Calculated properties

Ba3Tm4O9 in R32, #155
functional: DFT (r2SCAN)
electronic permittivity by r2SCAN: 3.92